First-principles data

## Cs3RbTe2Cl8Br4 in P-4m2, No. 115
TM results
remark: doubtful: it includes the strain energy of another functional's geometry
energy of mixing from Cs2TeCl4Br2 and Rb2TeCl4Br2 in the I4/mmm structure: 0.832 meV/atom